L12 NbRh3, on the lattice of HfRh3 by GGA-PBE -> density of electronic states g(E) within roughly 0.2 eV on either side of the Fermi level 0.585 states/eV per atom, Fermi velocity averaged over the Fermi surface 5.069 10⁵ m/s
Mg2Cr(PO4)2 (P21/c, No. 14) by r²SCAN+U (remark: the magnetic order is undecided) -> largest atomic magnetic moment 3.14 μB, volume magnetization μ_0M 0.27 T, energy of the lowest non-ferromagnetic order relative to the ferromagnetic state 0.0 meV per magnetic atom
lucabindiite (KAs4O6Cl) by DD-r²SCANH with spin-orbit coupling -> calculated energy gap 5.88 eV
Cs2LiTlF6 (P-3m1, No. 164) by r²SCAN -> calculated energy gap 4.48 eV